Calculated properties

CdKSb (#129) | r2SCAN+rVV10 | magnetic moment: 0.00 μB/atom
Ba2F10V3 (#12) | r2SCAN+U | bulk modulus B0: 71 GPa
HgNi2O6Te (#146) | HSE | calculated bandgap energy: 2.19 eV
monoclinic gallium sesquisulfide, electrons | r2SCAN+SOC | Seebeck coefficient (1e+18 cm⁻³ doping, 300 K): -331 μV/K | Seebeck coefficient (1e+19 cm⁻³ doping, 300 K): -151 μV/K | Seebeck coefficient (1e+20 cm⁻³ doping, 300 K): -59 μV/K | Seebeck coefficient (1e+21 cm⁻³ doping, 300 K): -39 μV/K
IrP2 (P21/c) | r²SCAN | frequency of the highest phonon mode: 526 cm-1 | phonon band centre: 308 cm-1 | Debye temperature θD from the average phonon frequency: 591 K | maximum phonon gap: 45 cm-1 | zero-point energy: 57.3 meV/atom | specific heat cv at 298 K: 0.241 J/g·K
ZnIBr2 (P1) | r2SCAN+rVV10 shifted to the HSE06 gap | n(0): 2.09 | optical dielectric constant: 4.39 | refractive index n (λ = 589 nm): 2.22 | birefringence Δn at long wavelengths: 0.644 | refractive-index anisotropy at 589 nm: 0.850 | optical absorption edge at 1 μm⁻¹ (direct transitions only): 3.22 eV
C4NbSc2U (#10) | r²SCAN | optical dielectric constant (real part, 633 nm): 10 | dielectric loss factor ε″ at 633 nm wavelength: 15
Pd9Sc2Ti (#123) | r²SCAN | absolute value of the nuclear quadrupole coupling constant of titanium: 2.57 MHz | highest zero-field quadrupole resonance frequency of the Ti nuclei: 0.551 MHz